* Ni3O(OH)4 [P-3m1], start: r²SCAN: G0W0@r²SCAN E<sub>g</sub> (G0W0/r2SCAN) 4.24 eV, spin-conserving E<sub>g</sub>^dir (G0W0/r²SCAN) 4.30 eV, exchange splitting of the conduction band minimum from G0W0 on top of r2SCAN 0.00 eV, valence band edge spin splitting (G0W0 on r2SCAN) 0.00 eV